Computed values

1. a-Ta28.57O71.43, titanium-on-tantalum substitution (Ti_Ta): HSE (remark: this method failed its lab check; a learned potential made the glass; the carrier often lies away from the defect) site-to-site spread (1σ) of the (-2/-3) transition level above the valence band maximum 0.21 eV, site-to-site spread (1σ) of the (-1/-3) transition level above the valence band maximum 0.11 eV
2. InGaZnO4 glass, vacancy on the O site (V_O): HSE (remark: this method failed its lab check; a learned potential made the glass; only 4 of 12 sites gave a value) site-to-site spread (1σ) of the (+2/+1) transition level above the valence band maximum 0.27 eV, site-to-site spread (1σ) of the (+1/0) transition level above the valence band maximum 0.10 eV